DFT results

With r²SCAN + spin-orbit coupling, we obtain for hole transport in tetragonal SrWO4 a maximum S²σ/τ at room temperature of 14 ×10¹⁰ W/(m K² s), a maximum S²σ/τ at 600 K of 22 ×10¹⁰ W/(m K² s) and a maximum S²σ/τ at 900 K of 24 ×10¹⁰ W/(m K² s).

Calculations on n-type conduction in AcOCl (P4/nmm) with r²SCAN + spin-orbit coupling yield a maximum S²σ/τ at room temperature of 3.2 ×10¹⁰ W/(m K² s), a maximum S²σ/τ at 600 K of 8.8 ×10¹⁰ W/(m K² s) and a maximum S²σ/τ at 900 K of 16 ×10¹⁰ W/(m K² s).

With r²SCAN + spin-orbit coupling, we obtain for holes in tetragonal TlSe (I4/mcm) (remark: The undoped crystal's own electrons and holes change the coefficient by 10 μV/K or more up to 10¹⁸ per cm³ at 300 K, up to 10¹⁹ at 600 K and up to 10²⁰ at 900 K, and the second set's often at heavier doping and lower temperature too. Those values, of which some even have their sign reversed, hang on the gap, and on giving electrons and holes the same relaxation time. r2SCAN usually makes a gap too narrow. HSE06 gives these bands a gap of 0.44 eV) a maximum S²σ/τ at room temperature of 3.0 ×10¹⁰ W/(m K² s), a maximum S²σ/τ at 600 K of 7.2 ×10¹⁰ W/(m K² s) and a maximum S²σ/τ at 900 K of 11 ×10¹⁰ W/(m K² s).

Calculations on hole transport in larnite (Ca2SiO4) with HSE06 + spin-orbit coupling (remark: The holes are so heavy that they may hop rather than move in bands, which the calculation assumes) yield a maximum S²σ/τ at room temperature of 7.9 ×10¹⁰ W/(m K² s), a maximum S²σ/τ at 600 K of 7.8 ×10¹⁰ W/(m K² s) and a maximum S²σ/τ at 900 K of 8.2 ×10¹⁰ W/(m K² s).

Calculations on n-type conduction in CdSnSbP (Cc) with HSE06 + spin-orbit coupling yield a maximum S²σ/τ at room temperature of 0.86 ×10¹⁰ W/(m K² s), a maximum S²σ/τ at 600 K of 6.2 ×10¹⁰ W/(m K² s) and a maximum S²σ/τ at 900 K of 21 ×10¹⁰ W/(m K² s).

Calculations on n-type conduction in MgHg3Te4 (P-43m) with HSE06 + spin-orbit coupling yield a maximum S²σ/τ at room temperature of 0.82 ×10¹⁰ W/(m K² s), a maximum S²σ/τ at 600 K of 2.3 ×10¹⁰ W/(m K² s) and a maximum S²σ/τ at 900 K of 4.3 ×10¹⁰ W/(m K² s).

Calculations on n-type conduction in LiBrO4·3H2O (P63mc) with HSE06 + spin-orbit coupling yield a maximum S²σ/τ at room temperature of 3.6 ×10¹⁰ W/(m K² s), a maximum S²σ/τ at 600 K of 9.3 ×10¹⁰ W/(m K² s) and a maximum S²σ/τ at 900 K of 15 ×10¹⁰ W/(m K² s).

With r²SCAN + spin-orbit coupling, we obtain for n-type conduction in Cu2ZnSnS4 (P-42m) (remark: The undoped crystal's own electrons and holes change the coefficient by 10 μV/K or more up to 10¹⁸ per cm³ at 300 K, up to 10¹⁹ at 600 K and up to 10²⁰ at 900 K, and the second set's often at heavier doping and lower temperature too. Those values hang on the gap, and on giving electrons and holes the same relaxation time. r2SCAN usually makes a gap too narrow. HSE06 gives these bands a gap of 0.98 eV) a peak relaxation-time-normalized power factor at room temperature with S at least 100 μV K⁻¹ in absolute value of 2.9 ×10¹⁰ W/(m K² s).